crystal; functional; remark; result
Pd (100) (Fm-3m) contact to Mg3Nb6O11 (01-12) (P-3m1); r2SCAN+rVV10 with HSE06 band edges; this method failed a lab check: a barrier's change between two metals on one substrate; "E_c − E_F at the interface 0.689 eV; E_F − E_v at the interface 0.493 eV"
Ti5Si3/Si (111) contact; r2SCAN with HSE06 band edges; -; "E_c − E_F at the interface 0.321 eV; E_F − E_v at the interface 0.798 eV"
PdCoO2/Si (110) contact; r2SCAN with HSE06 band edges; this method failed its lab check; "E_c − E_F at the interface -0.05 eV; E_F − E_v at the interface 1.16 eV"
I4/mmm Gd2BiO2(001) on I-42m Cu2HgSiTe4(001); r2SCAN+rVV10 with HSE06 band edges; "this method failed a lab check: a barrier's change between two metals on one substrate; 4f levels left out"; "E_c − E_F at the interface 0.46 eV; E_F − E_v at the interface 0.23 eV"
Ru2P/AlAs (001) contact; r2SCAN with HSE06 band edges; this method failed its lab check; "E_c − E_F at the interface 0.61 eV; E_F − E_v at the interface 1.39 eV"
TiSe2 (0001) (P-3m1) contact to ZnGeP2 (101) (I-42d); r2SCAN+rVV10 with HSE06 band edges; this method failed a lab check: a barrier's change between two metals on one substrate; "E_c − E_F at the interface 1.45 eV; E_F − E_v at the interface 0.419 eV"
amorphous Nb0.9Sc0.1O2.4 on GaN; r2SCAN with hybrid band edges; "a learned potential made the glass; this method failed a lab check: barrier for electrons"; electron tunneling barrier 1.046 eV
Nb/InP (001) contact; r2SCAN with HSE06 band edges; "this method failed a lab check: a barrier's change between two contacts on one III–V crystal; this method failed a lab check: a barrier's change between two nitrides or other such compounds on Si or Ge"; "E_c − E_F at the interface 0.343 eV; E_F − E_v at the interface 0.993 eV"
K (110) on top of SrO (001); r2SCAN+rVV10 with HSE06 band edges; -; E_c − E_F at the interface 1.58 eV
NiSi (001) (Pnma) contact to HfO2 (001) (P4_2/nmc); r2SCAN+rVV10 with HSE06 band edges; this method failed a lab check: a barrier's change between two metals on one substrate; "E_c − E_F at the interface 2.05 eV; E_F − E_v at the interface 4.26 eV"
TiGe2 (010) (Fddd) contact to ZnGeO3 (0001) (R-3); r2SCAN+rVV10 with HSE06 band edges; this method failed a lab check: a barrier's change between two metals on one substrate; "E_c − E_F at the interface 0.87 eV; E_F − E_v at the interface 3.59 eV"
RuAl (110) (Pm-3m) contact to CuPN2 (110) (I-42d); r2SCAN+rVV10 with HSE06 band edges; this method failed a lab check: a barrier's change between two metals on one substrate; "E_c − E_F at the interface 2.10 eV; E_F − E_v at the interface 1.19 eV"
Pt2Te3 (0001) (R-3m) contact to In4Sn3O12 (001) (P-1); r2SCAN+rVV10 with HSE06 band edges; this method failed a lab check: a barrier's change between two metals on one substrate; "E_c − E_F at the interface -0.09 eV; E_F − E_v at the interface 2.87 eV"
Sb (0001) on top of brookite-structured TiO2 (110); r2SCAN+rVV10 with HSE06 band edges; -; E_c − E_F at the interface 0.56 eV
AgMg (110) on top of Hf-ended SrHfO3 (010); r2SCAN+rVV10 with HSE06 band edges; -; E_c − E_F at the interface 1.73 eV
Ir2P/Ga2AsSb (110) contact; r2SCAN with HSE06 band edges; this method failed its lab check; "E_c − E_F at the interface 0.25 eV; E_F − E_v at the interface 0.16 eV"
Pb (001) on top of ZrO2-ended BaZrO3 (001); r2SCAN+rVV10 with HSE06 band edges; -; E_c − E_F at the interface 1.85 eV
Pd(001) on CaWO4(001) (scheelite structure); r2SCAN+rVV10 with HSE06 band edges; -; E_c − E_F at the interface 1.76 eV
amorphous Sc0.9Ga0.1O1.5 on 4H-SiC; r2SCAN with hybrid band edges; "a learned potential made the glass; this method failed a lab check: barrier for electrons"; electron tunneling barrier 0.682 eV
P4/mbm Nb3Si2(111) on Pnma CuSbS2(100); r2SCAN+rVV10 with HSE06 band edges; this method failed a lab check: a barrier's change between two metals on one substrate; "E_c − E_F at the interface 1.02 eV; E_F − E_v at the interface 0.62 eV"
NiGe on ZnS(001); r2SCAN with HSE06 band edges; "this method failed a lab check: a barrier's change between two contacts on one III–V crystal; this method failed a lab check: a barrier's change between two nitrides or other such compounds on Si or Ge"; "E_c − E_F at the interface 1.56 eV; E_F − E_v at the interface 1.80 eV"
Ir (100) (Fm-3m) contact to K2UO4 (001) (I4/mmm); r2SCAN+rVV10 with HSE06 band edges; this method failed a lab check: a barrier's change between two metals on one substrate; "E_c − E_F at the interface 1.98 eV; E_F − E_v at the interface 1.30 eV"
Cu (111) on top of YAlO3 (001); r2SCAN+rVV10 with HSE06 band edges; -; E_c − E_F at the interface 3.36 eV
PtCoO2 (01-12) (R-3m) contact to CdSnP2 (100) (I-42d); r2SCAN+rVV10 with HSE06 band edges; this method failed a lab check: a barrier's change between two metals on one substrate; "E_c − E_F at the interface 0.425 eV; E_F − E_v at the interface 0.774 eV"
V3Sn (111) (Pm-3n) contact to InSe (0001) (R3m); r2SCAN+rVV10 with HSE06 band edges; this method failed a lab check: a barrier's change between two metals on one substrate; "E_c − E_F at the interface 0.68 eV; E_F − E_v at the interface 0.44 eV"
P4/mmm TiAl(110) on Fm-3m Li3Sb(100), fit 2; r2SCAN+rVV10 with HSE06 band edges; this method failed a lab check: a barrier's change between two metals on one substrate; "E_c − E_F at the interface 0.169 eV; E_F − E_v at the interface 0.859 eV"
Mn3Ga (112) (I4/mmm) contact to CaMg2Sb2 (0001) (P-3m1); r2SCAN+rVV10 with HSE06 band edges; this method failed a lab check: a barrier's change between two metals on one substrate; "E_c − E_F at the interface 0.66 eV; E_F − E_v at the interface 0.51 eV"
In (101) on top of Sc2O3 (110); r2SCAN+rVV10 with HSE06 band edges; -; E_c − E_F at the interface 1.83 eV
NiAl (110) on top of NaF (110); r2SCAN+rVV10 with HSE06 band edges; -; E_c − E_F at the interface 2.54 eV
NiSb2/InAlP2 (001) contact; r2SCAN with HSE06 band edges; this method failed its lab check; "E_c − E_F at the interface 1.29 eV; E_F − E_v at the interface 0.95 eV"
NbN (10-10) (P-6m2) contact to CaCN2 (01-12) (R-3m), coincidence cell 2; r2SCAN+rVV10 with HSE06 band edges; this method failed a lab check: a barrier's change between two metals on one substrate; "E_c − E_F at the interface 3.12 eV; E_F − E_v at the interface 1.74 eV"
amorphous Hf0.7Ca0.3O1.7 on GaN; r2SCAN with hybrid band edges; "a learned potential made the glass; this method failed a lab check: barrier for electrons"; electron tunneling barrier 2.074 eV